GGA-PBEsol run on Zr7C3N4 (space group R-3m) finished: unit cell volume (hexagonal axes) = 513.9 Å³, number of atoms in the cell = 42
HSE run on Ca2BeN2 (space group I4/mmm) finished: unit cell volume = 144.5 Å³, number of formula units Z = 2